Simulation summary

crystal, space group, system, method, remark, formation energy for E_F in the middle of the band gap [eV]
LN-type zinc metatitanate, -, "Tm_Zn, under the most favorable growth conditions for the defect", r2SCAN with HSE06 band edges, further charges may be stable, -0.51
B2CsNbO6, Pmn2_1, "V_B, under the most favorable growth conditions for the defect", r2SCAN with HSE06 band edges, -, 3.56
olivine-type calcium thiosilicate, -, "V_Si, under the most favorable growth conditions for the defect", r2SCAN with HSE06 band edges, further charges may be stable, 2.91
stannite Cu2CdGeSe4, I-42m, "Cu vacancy, in the growth that favours it most", r2SCAN with HSE06 band edges, -, 0.27
Cu2GaInS4, I-4, "Ga_In, under the most favorable growth conditions for the defect", r2SCAN with HSE06 band edges, -, 0.06
B20 GeRu, -, "Ga_Ge, under the most favorable growth conditions for the defect", r2SCAN with HSE06 band edges, -, -0.06
Er3NdS6, P2_1/m, "Mg_Nd, under the most favorable growth conditions for the defect", r2SCAN with HSE06 band edges, -, 1.12
zincblende aluminum phosphide, F-43m, "Ti_Al, under the most favorable growth conditions for the defect", r2SCAN with HSE06 band edges, -, 1.84
ordered Mg0.5Zn0.5Se, R3m, "Al_Zn, under the most favorable growth conditions for the defect", r2SCAN+rVV10 with HSE06 band edges, -, -0.42
barytocalcite barium calcium carbonate, -, "H_i, under the most favorable growth conditions for the defect", r2SCAN with HSE06 band edges, -, 1.66
BaSbO(BO3), Pnma, "F on O's site, site 4c at 0.41 0.25 0.58, in the growth that favours it most", r2SCAN with HSE06 band edges, -, 0.73
LaZn3As3, Pnma, "interstitial H, in the growth that favours it most", r2SCAN with HSE06 band edges, -, 1.47
perovskite calcium hafnium sulfide, -, "V_Ca, under the most favorable growth conditions for the defect", r2SCAN with HSE06 band edges, further charges may be stable, 1.06
antifluorite dimagnesium carbide, -, "Li_Mg, under the most favorable growth conditions for the defect", r2SCAN with HSE06 band edges, -, 0.66
AlCu2InTe4, I-42m, "N_Te, under the most favorable growth conditions for the defect", r2SCAN+rVV10 with HSE06 band edges, -, 3.32
orthorhombic strontium stannate, Pnma, "Li_Sr, under the most favorable growth conditions for the defect", r2SCAN with HSE06 band edges, -, 1.59
magnesium selenate, Cmcm, "C_O, 8g site (0.25, 0.47, 0.25), chemical potentials set by the decomposition products", r2SCAN with HSE06 band edges, -, 5.78
BeSe2Zn, I-42d, "Zn_Se, under the most favorable growth conditions for the defect", r2SCAN with HSE06 band edges, -, 3.29
CdHg2S4Zn, I-42m, "Li_Hg, under the most favorable growth conditions for the defect", r2SCAN with HSE06 band edges, -, 0.29
Al2Ca4O11Si2, C2, "V_Al, under the most favorable growth conditions for the defect", r2SCAN with HSE06 band edges, further charges may be stable, 0.08
CuNbS3, Pnma, "V_Nb, under the most favorable growth conditions for the defect", r2SCAN with HSE06 band edges, -, 1.90
antifluorite sodium selenide, Fm-3m, "Cl_Se, under the most favorable growth conditions for the defect", r2SCAN+rVV10 with HSE06 band edges, -, -0.50
Ca5O6Sr, C2/m, "Ca_Sr, under the most favorable growth conditions for the defect", r2SCAN with HSE06 band edges, "Its formation energy is below zero at every Fermi level, so either the crystal takes up this defect in bulk, or a competing phase that would limit it isn't listed", -0.17
Bi2O6Sr, P-31m, "O_i, reservoirs: phases into which the host would decompose", r2SCAN with HSE06 band edges, -, 0.97